Calculated properties

We ran HSE on Rb2NaMnBr6 (Fm-3m) and found that its sizes of the largest moments within atomic spheres (Mn) is 4.14 μB.